Calculated properties

r2SCAN meta-GGA run on CsNa₄Au₃F₁₂ (Im-3) finished: site moments (Au) = 0.38 μB, site moments (F) = 0.06 μB
r2SCAN meta-GGA run on Ni3Pt2Cu2 (C2/m) finished: site moments (Pt) = 0.25 μB
r2SCAN meta-GGA run on FePt₇Cu₄ (C2/m) finished: site moments (Fe) = 3.51 μB
r2SCAN+rVV10 run on KEuVSe₄ (P2₁/m) finished: site moments (Eu) = 6.73 μB, site moments (V) = 0.27 μB
r2SCAN+U run on BaNbV₂O₈ (P-3m1) finished: site moments (Nb) = 0.21 μB, site moments (V) = 0.26 μB
r2SCAN+rVV10 run on Cs₃Ce₂ScS₆ (C2/m) finished: site moments (Ce) = 0.99 μB
r2SCAN meta-GGA run on Ca₈NiN₂ (C2/m) finished: site moments (Ni) = 0.09 μB
r2SCAN+rVV10 run on K₂NaNpCl₆ (P2₁/c) finished: site moments (Np) = 3.68 μB
r2SCAN meta-GGA run on Ba₂InO₄ (I4/mmm) finished: site moments (In) = 0.04 μB
r2SCAN+rVV10 run on RbAmS₂ (R-3m) finished: site moments (Am) = 5.88 μB, site moments (S) = -0.12 μB
r2SCAN meta-GGA run on Fe₃Sn (Pmmn) finished: site moments (Sn) = -0.08 μB
r2SCAN+U run on Eu₂VF₈ (P-1) finished: site moments (Eu) = 6.32 μB, site moments (V) = 1.51 μB
r2SCAN+rVV10 run on Y₆RhSb₂ (P-62m) finished: site moments (Rh) = 0.15 μB
r2SCAN meta-GGA run on MnAu₄Zn₃ (I4/mmm) finished: site moments (Mn) = 4.15 μB
r2SCAN meta-GGA run on Fe₆GaSi (P4/mmm) finished: site moments (Ga) = -0.09 μB, site moments (Si) = -0.09 μB
r2SCAN+U+rVV10 run on KMnVCl₆ (P312) finished: site moments (Mn) = 4.49 μB, site moments (V) = 1.77 μB
r2SCAN+U run on Fr₃NpF₇ (Cm) finished: site moments (Np) = 2.60 μB
r2SCAN+rVV10 run on Tl₄Y₃NpSe₈ (R-3m) finished: site moments (Np) = 3.69 μB
r2SCAN meta-GGA run on La3Fe2O10 (C2/m) finished: site moments (Fe) = 2.24 μB
r2SCAN+rVV10 run on Na₃NpTi₂Te₆ (C2/m) finished: site moments (Np) = 3.78 μB, site moments (Ti) = 0.99 μB
r2SCAN meta-GGA run on Ni₉CuSi₂ (P4/mmm) finished: site moments (Cu) = 0.04 μB
r2SCAN meta-GGA run on Ce₂NpN₂Se₂ (C2/m) finished: site moments (Ce) = 0.91 μB, site moments (Np) = 2.48 μB, site moments (N) = -0.12 μB
r2SCAN meta-GGA run on CaGdNi₂P₂ (P6₃/mmc) finished: site moments (Gd) = 7.04 μB, site moments (Ni) = -0.06 μB
r2SCAN meta-GGA run on Ti6MnTe2 (P-62m) finished: site moments (Mn) = 2.32 μB
r2SCAN+rVV10 run on RbInPaCl₆ (P-31c) finished: site moments (Pa) = 0.93 μB
r2SCAN+U run on Rb₄NiF₆ (R-3c) finished: site moments (Ni) = 1.75 μB, site moments (F) = 0.03 μB
r2SCAN meta-GGA run on LiScPaS₄ (Imma) finished: site moments (Pa) = 0.90 μB
r2SCAN+U run on UNpCl₆ (R-3) finished: site moments (U) = 2.72 μB, site moments (Np) = 3.71 μB
r2SCAN meta-GGA run on Gd(SeO₄)Cl (C2/m) finished: site moments (Gd) = 6.88 μB
r2SCAN meta-GGA run on NbFe4Si2 (P42/mnm) finished: site moments (Fe) = 2.39 μB, site moments (Si) = -0.07 μB
r2SCAN meta-GGA run on Nb₂V₂W₃ (C2/m) finished: site moments (V) = 0.43 μB
r2SCAN+rVV10 run on C₁₅H₁₆ClCuN₃O₂ (P-1) finished: site moments (Cu) = 0.64 μB, site moments (Cl) = 0.05 μB